First-principles data

At the HSE03 level, Mn2Fe4CoNiPd4 (Pmm2) (remark: another spin order may be lower) shows a magnetic moment per formula unit of 24.81 μB.

At the r2SCAN+D4 level, PH3 (Pnma) shows a net magnetic moment of 0.00 μB/formula unit.

According to HSE06 hybrid DFT, ZnGeSiO5 (C2/c) has a total magnetic moment per formula unit of 0.00 μB.

According to DFT-LDA, KMoPO5Cl (P4/nmm) (remark: other calculations of this phase find no net moment) has a magnetic moment per formula unit of 1.00 μB.

At the r2SCAN+rVV10 level, Y8Ru4N3 (P4mm) shows a total spin moment per formula unit of 0.00 μB.

At the r2SCAN meta-GGA level, Mn2ZnN (R3m) shows a magnetic moment of 0.00 μB/formula unit.

At the r2SCAN+rVV10 level, Ba4As2Te (Cc) shows a total magnetic moment of 0.00 μB per formula unit.

According to HSE06 hybrid DFT, BeAlBO4 (Pc) has a net moment of 0.00 μB/formula unit.

According to vdW-DF3-opt2, Sn4TeSe3 (Pm) has a total magnetic moment per formula unit of 0.00 μB.

At the WC level, L12 GaNi3 shows a total spin moment of 0.65 μB/formula unit.

According to r2SCAN meta-GGA, Ni2GeSi (P21/m) has a net magnetic moment of 0.00 μB per formula unit.

At the SCAN level, Mn2OsSn (F-43m) (remark: another spin order may be lower) shows a net magnetic moment per f.u. of 7.99 μB.

According to r2SCAN meta-GGA, Be3Nb2N4 (P-6m2) has a total magnetic moment of 0.00 μB per formula unit.

According to DFT (PBEsol), MnGa2SiO6 (P-6m2) (remark: another spin order may be lower) has a total spin moment of 4.39 μB/formula unit.

According to r2SCAN+rVV10, RbNaOsCl6 (C2) has a M_tot of 0.00 μB per formula unit.

According to r2SCAN meta-GGA, La5MgZn4 (P4/mmm) has a net moment of 0.00 μB/formula unit.